Simulation summary

When ordered GaSb0.5P0.5As [No. 156] is calculated with DFT-r2SCAN, the E_f is -0.18 eV atom⁻¹.
We ran DFT-r2SCAN on BaPd4Au8 [No. 139] and found that its bulk resistivity times mean free path along the axis where the product is largest is 20.1 ×10⁻¹⁶ Ω m².
When the (101) surface of Ba2NiF6 [I4/mmm] (ending in half a plane of F over Ba) is calculated with r2SCAN+U, the E_surf is 0.64 J/m^2.
We ran rVV10 on joséite-B (Bi4Te2S) and found that its bulk modulus is 37 GPa.
We ran r2SCAN+rVV10 on Sb2TeSe2 [No. 62] and found that its electron effective mass m* is 0.21 m_0.
We ran DFT-HSE06 on Mg2HgCdS4 [I-42m] and found that its calculated min. direct gap is 2.58 eV, its calculated Eg (with SOC) is 2.56 eV and its calculated lowest direct bandgap including spin-orbit interaction is 2.56 eV.
When Ge3Si [C2/m] is calculated with GFN1-xTB (tight binding), the calculated Eg is 0.00 eV.
We ran DFT-r2SCAN on Pt2CuGe [No. 63] and found that its bulk resistivity times mean free path along the axis where the product is largest is 14.1 ×10⁻¹⁶ Ω m².